DFT results

[DFT-r2SCAN] MgSnP2O8 (space group C2/m): vibrational free energy (50 K) = 94 meV/atom, vibrational free energy (100 K) = 93 meV/atom, vibrational free energy (200 K) = 87 meV/atom, vibrational free energy (298 K) = 75 meV/atom, vibrational free energy (600 K) = 7 meV/atom, vibrational free energy (1000 K) = -135 meV/atom
[r²SCAN+U] ErMn2O5 (space group Pbam): vibrational free energy (50 K) = 72 meV/atom, vibrational free energy (100 K) = 71 meV/atom, vibrational free energy (200 K) = 64 meV/atom, vibrational free energy (298 K) = 51 meV/atom, vibrational free energy (600 K) = -26 meV/atom, vibrational free energy (1000 K) = -183 meV/atom
[DFT-r2SCAN] Cu2BaSiSeS3 (space group P1): vibrational free energy (50 K) = 36 meV/atom, vibrational free energy (100 K) = 31 meV/atom, vibrational free energy (200 K) = 10 meV/atom, vibrational free energy (298 K) = -21 meV/atom, vibrational free energy (600 K) = -157 meV/atom, vibrational free energy (1000 K) = -395 meV/atom
[DFT-r2SCAN] pyrite-type palladium diarsenide: vibrational free energy (50 K) = 34 meV/atom, vibrational free energy (100 K) = 31 meV/atom, vibrational free energy (200 K) = 15 meV/atom, vibrational free energy (298 K) = -11 meV/atom, vibrational free energy (600 K) = -136 meV/atom, vibrational free energy (1000 K) = -360 meV/atom
[DFT-r2SCAN] InBa2O3Br (space group P4/nmm): vibrational free energy (50 K) = 37 meV/atom, vibrational free energy (100 K) = 33 meV/atom, vibrational free energy (200 K) = 14 meV/atom, vibrational free energy (298 K) = -16 meV/atom, vibrational free energy (600 K) = -147 meV/atom, vibrational free energy (1000 K) = -379 meV/atom
[r²SCAN+U] indium chromium oxide InCrO4 (space group Cmcm): vibrational free energy (50 K) = 71 meV/atom, vibrational free energy (100 K) = 69 meV/atom, vibrational free energy (200 K) = 60 meV/atom, vibrational free energy (298 K) = 43 meV/atom, vibrational free energy (600 K) = -44 meV/atom, vibrational free energy (1000 K) = -213 meV/atom
[DFT-r2SCAN] copper aluminum zirconium sulfide CuAlZrS4 (space group Imma): vibrational free energy (50 K) = 41 meV/atom, vibrational free energy (100 K) = 38 meV/atom, vibrational free energy (200 K) = 23 meV/atom, vibrational free energy (298 K) = -1 meV/atom, vibrational free energy (600 K) = -117 meV/atom, vibrational free energy (1000 K) = -330 meV/atom
[r²SCAN+rVV10] VF5 (vanadium pentafluoride) (space group P212121): vibrational free energy (50 K) = 63 meV/atom, vibrational free energy (100 K) = 61 meV/atom, vibrational free energy (200 K) = 48 meV/atom, vibrational free energy (298 K) = 28 meV/atom, vibrational free energy (600 K) = -71 meV/atom, vibrational free energy (1000 K) = -257 meV/atom